Crystal & Symmetry & Method & Remark & Result \\
\hline
Zr$_{3}$N & No. 167 & r²SCAN+D3(BJ)-ATM & - & volume of the unit cell (hexagonal axes, 24 atoms) 434.0 Å³; volume per atom 18.08 Å³ \\
ZnInAl2AsSe4 & P1 & r²SCAN+rVV10 & - & conventional cell volume (Z = 1) 223.7 Å³ \\
CdTe & No. 164 & DFT (LDA) & - & cell volume V (Z = 2) 120.1 Å³ \\
Fe$_{2}$CoPdNi$_{4}$ & No. 47 & PET-OMat-S (machine-learned potential) & - & volume of the conventional unit cell 93.24 Å³; number of atoms in the cell 8; volume per atom 11.66 Å³ \\
WMo$_{6}$ & No. 12 & DFT-PBEsol & - & volume of the unit cell 215.8 Å³; number of formula units Z 2 \\
HgCd$_{3}$S$_{2}$Se$_{2}$ & No. 160 & PET-MAD-S 1.6 (machine-learned potential) & - & unit cell volume (hexagonal axes) 523.8 Å³; number of formula units Z 3 \\
hexagonal YPdAl & P-62m & PET-OMat-S (machine-learned potential) & doubtful: it relaxed to a cell whose proportions differ from the given one's by over 8% & cell volume V 181.2 Å³; number of atoms in the cell 9 \\
Ga2CrN3 & C2/m & PET-OMat-S (machine-learned potential) & - & conventional cell volume (Z = 2) 115.6 Å³; volume per atom 9.629 Å³ \\